DFT results

Q: What does r²SCAN give for β-Al2TiO5 (Cmcm, no. 63)?
A: The hole polaron coupling constant α is 2.4 and the Fröhlich coupling constant α_e is 3.9.